Calculated properties

With r2SCAN+U+rVV10, we obtain for tetragonal Cl6 Tl2 W1 (space group I4/mmm, No. 139) a ⟨μ_spin(W)⟩ including induced moments of 2 Bohr magnetons.